Computed values

dysprosium ruthenium boride (Dy2RuB6) (space group No. 55) was studied in DFT-r2SCAN, where its formation energy relative to the convex hull equals 0.0 meV per atom, its DOS at the Fermi level equals 0.08 per eV per atom, its Sommerfeld constant without mass enhancement equals 1.80 mJ/(mol K²) and its D_calc equals 8.50 g/cm³. Within DFT-r2SCAN, cerium europium oxide (CeEu3O6) (space group No. 148) is found to have a formation energy relative to the convex hull of 2 meV per atom, a crystal binding energy relative to isolated atoms of 6.12 eV per atom, a DOS at the Fermi level of 1.13 per eV per atom, a Sommerfeld constant without mass enhancement of 26.6 mJ/(mol K²) and a D_calc of 6.94 g/cm³. NdIr2Ge2 (space group P4/nmm) was studied in DFT-r2SCAN (remark: 4f levels left out), where its formation energy relative to the convex hull equals 0.0 meV per atom, its DOS at the Fermi level equals 0.49 per eV per atom, its Sommerfeld constant without mass enhancement equals 5.80 mJ/(mol K²), its D_calc equals 12.25 g/cm³ and its formation energy with SOC equals -0.850 eV per atom. the Sr-Mg-Sn compound SrMgSn (space group No. 129) was studied in DFT-r2SCAN, where its formation energy relative to the convex hull equals 0.0 meV per atom, its crystal binding energy relative to isolated atoms equals 2.92 eV per atom, its DOS at the Fermi level equals 0.04 per eV per atom, its Sommerfeld constant without mass enhancement equals 0.27 mJ/(mol K²), its D_calc equals 4.22 g/cm³ and its formation energy with SOC equals -0.667 eV per atom. Within DFT-r2SCAN, Hf5In2 (space group C2/m) is found to have a formation energy relative to the convex hull of 49 meV per atom, a crystal binding energy relative to isolated atoms of 5.38 eV per atom, a DOS at the Fermi level of 0.83 per eV per atom, a Sommerfeld constant without mass enhancement of 13.72 mJ/(mol K²), a D_calc of 12.09 g/cm³ and a formation energy with SOC of -0.153 eV per atom. nickel palladium arsenide (NiPd5As4) (space group No. 12) was studied in DFT-r2SCAN, where its formation energy relative to the convex hull equals 77 meV per atom, its crystal binding energy relative to isolated atoms equals 3.96 eV per atom, its DOS at the Fermi level equals 0.37 per eV per atom, its Sommerfeld constant without mass enhancement equals 8.8 mJ/(mol K²) and its D_calc equals 9.17 g/cm³. Au5GaBi (space group P4/mmm) was studied in DFT-r2SCAN, where its formation energy relative to the convex hull equals 100 meV per atom, its crystal binding energy relative to isolated atoms equals 3.15 eV per atom, its DOS at the Fermi level equals 0.35 per eV per atom, its Sommerfeld constant without mass enhancement equals 5.88 mJ/(mol K²), its D_calc equals 14.8 g/cm³ and its formation energy with SOC equals 0.050 eV per atom. Within r2SCAN+U, bismuth chromium iridium oxide (BiCrIrO6) (space group No. 102) is found to have a formation energy relative to the convex hull of 101 meV per atom, a DOS at the Fermi level of 0.08 per eV per atom, a Sommerfeld constant without mass enhancement of 1.80 mJ/(mol K²), a D_calc of 8.77 g/cm³ and a formation energy with SOC of -1.355 eV per atom. Within DFT-r2SCAN, Fe7Co (space group Im-3m) is found to have a formation energy relative to the convex hull of 8 meV per atom, a crystal binding energy relative to isolated atoms of 4.73 eV per atom, a DOS at the Fermi level of 0.74 per eV per atom, a Sommerfeld constant without mass enhancement of 14.08 mJ/(mol K²) and a D_calc of 8.09 g/cm³. Within DFT-r2SCAN, yttrium gallium selenide (Y4GaSe3) (space group No. 65) is found to have a formation energy relative to the convex hull of 16 meV per atom, a crystal binding energy relative to isolated atoms of 5.11 eV per atom, a DOS at the Fermi level of 0.36 per eV per atom, a Sommerfeld constant without mass enhancement of 6.88 mJ/(mol K²) and a D_calc of 5.59 g/cm³. Within DFT-r2SCAN, yttrium gallium oxide (Y6Ga2O) (space group No. 14) is found to have a formation energy relative to the convex hull of 50 meV per atom, a crystal binding energy relative to isolated atoms of 4.72 eV per atom, a DOS at the Fermi level of 0.41 per eV per atom, a Sommerfeld constant without mass enhancement of 8.82 mJ/(mol K²) and a D_calc of 5.10 g/cm³. NbPd9Au2 (space group P4/mmm) was studied in DFT-r2SCAN, where its formation energy relative to the convex hull equals 27 meV per atom, its crystal binding energy relative to isolated atoms equals 4.41 eV per atom, its DOS at the Fermi level equals 0.77 per eV per atom, its Sommerfeld constant without mass enhancement equals 21.8 mJ/(mol K²), its D_calc equals 12.92 g/cm³ and its formation energy with SOC equals -0.230 eV per atom. strontium aluminum silicide (Sr4Al5Si6) (space group No. 36) was studied in DFT-r2SCAN, where its formation energy relative to the convex hull equals 87 meV per atom, its crystal binding energy relative to isolated atoms equals 3.86 eV per atom, its DOS at the Fermi level equals 0.28 per eV per atom, its Sommerfeld constant without mass enhancement equals 9.9 mJ/(mol K²) and its D_calc equals 3.14 g/cm³. the La-Ru-Ag compound La6Ru3Ag (space group No. 11) was studied in DFT-r2SCAN, where its formation energy relative to the convex hull equals 41 meV per atom, its crystal binding energy relative to isolated atoms equals 4.80 eV per atom, its DOS at the Fermi level equals 0.66 per eV per atom, its Sommerfeld constant without mass enhancement equals 15.5 mJ/(mol K²) and its D_calc equals 7.08 g/cm³. the Ca-Th-Rh compound CaThRh4 (space group No. 216) was studied in DFT-r2SCAN, where its formation energy relative to the convex hull equals 0.0 meV per atom, its crystal binding energy relative to isolated atoms equals 5.64 eV per atom, its DOS at the Fermi level equals 0.51 per eV per atom, its Sommerfeld constant without mass enhancement equals 7.26 mJ/(mol K²), its D_calc equals 10.52 g/cm³ and its formation energy with SOC equals -0.681 eV per atom. barium magnesium gold silicide (Ba2MgAu4Si3) (space group No. 115) was studied in DFT-r2SCAN, where its formation energy relative to the convex hull equals 67 meV per atom, its crystal binding energy relative to isolated atoms equals 3.89 eV per atom, its DOS at the Fermi level equals 0.35 per eV per atom, its Sommerfeld constant without mass enhancement equals 8.2 mJ/(mol K²), its D_calc equals 8.88 g/cm³ and its formation energy with SOC equals -0.559 eV per atom. Within DFT-r2SCAN, the Zr-Pt-Zn compound Zr2Pt4Zn3 (space group No. 12) is found to have a formation energy relative to the convex hull of 53 meV per atom, a crystal binding energy relative to isolated atoms of 5.12 eV per atom, a DOS at the Fermi level of 0.30 per eV per atom, a Sommerfeld constant without mass enhancement of 6.30 mJ/(mol K²), a D_calc of 13.4 g/cm³ and a formation energy with SOC of -0.818 eV per atom. Within DFT-r2SCAN, the Pt-In-Ga compound Pt3In2Ga2 (space group No. 12) is found to have a formation energy relative to the convex hull of 67 meV per atom, a crystal binding energy relative to isolated atoms of 4.53 eV per atom, a DOS at the Fermi level of 0.30 per eV per atom, a Sommerfeld constant without mass enhancement of 4.90 mJ/(mol K²), a D_calc of 12.61 g/cm³ and a formation energy with SOC of -0.572 eV per atom. CaCr4C4 (space group I4/m) was studied in DFT-r2SCAN, where its formation energy relative to the convex hull equals 11 meV per atom, its crystal binding energy relative to isolated atoms equals 5.24 eV per atom, its DOS at the Fermi level equals 0.36 per eV per atom, its Sommerfeld constant without mass enhancement equals 7.65 mJ/(mol K²) and its D_calc equals 5.06 g/cm³. Within r2SCAN+rVV10, Y4InTe2Se (space group No. 10) is found to have a formation energy relative to the convex hull of 46 meV per atom, a crystal binding energy relative to isolated atoms of 4.92 eV per atom, a DOS at the Fermi level of 0.42 per eV per atom, a Sommerfeld constant without mass enhancement of 7.92 mJ/(mol K²), a D_calc of 5.97 g/cm³ and a formation energy with SOC of -1.449 eV per atom. Within DFT-r2SCAN, barium molybdenum nitride (Ba2Mo2N5) (space group No. 12) is found to have a formation energy relative to the convex hull of 0.0 meV per atom, a crystal binding energy relative to isolated atoms of 5.23 eV per atom, a DOS at the Fermi level of 0.11 per eV per atom, a Sommerfeld constant without mass enhancement of 2.43 mJ/(mol K²) and a D_calc of 5.90 g/cm³. the Sc-Ag-Al compound ScAgAl (space group No. 194) was studied in DFT-r2SCAN, where its formation energy relative to the convex hull equals 38 meV per atom, its crystal binding energy relative to isolated atoms equals 3.87 eV per atom, its DOS at the Fermi level equals 0.61 per eV per atom, its Sommerfeld constant without mass enhancement equals 4.32 mJ/(mol K²) and its D_calc equals 5.32 g/cm³. Within DFT-r2SCAN, the Fe-Rh-Ir compound Fe2Rh5Ir5 (space group No. 2) is found to have a formation energy relative to the convex hull of 29 meV per atom, a crystal binding energy relative to isolated atoms of 6.08 eV per atom, a DOS at the Fermi level of 0.95 per eV per atom, a Sommerfeld constant without mass enhancement of 26.9 mJ/(mol K²), a D_calc of 16 g/cm³ and a formation energy with SOC of -0.078 eV per atom. chromium carbide (Cr3C2) (space group No. 63) was studied in DFT-r2SCAN, where its formation energy relative to the convex hull equals 27 meV per atom, its crystal binding energy relative to isolated atoms equals 5.12 eV per atom, its DOS at the Fermi level equals 0.40 per eV per atom, its Sommerfeld constant without mass enhancement equals 4.65 mJ/(mol K²) and its D_calc equals 6.54 g/cm³. As measured, Cr3C2 (Pnma) has a cohesive energy of 5.59 eV per atom (from measured formation heat and elemental cohesive energies) and a density of 6.68 g/cm³ (288 to 298 K).